Calculated properties

[r²SCAN+U] K₂Mn₇Fe₄O₂₀(OH)₂ (space group P1): lead of parallel spins over the best other order = -85 meV per magnetic atom
[r2SCAN] CaNdCo₂ (space group R3m) (remark: 4f moments left out): lead of parallel spins over the best other order = -37 meV per magnetic atom
[r2SCAN] FeCo₂Ni₃Pt₃ (space group C2): lead of parallel spins over the best other order = 59 meV per magnetic atom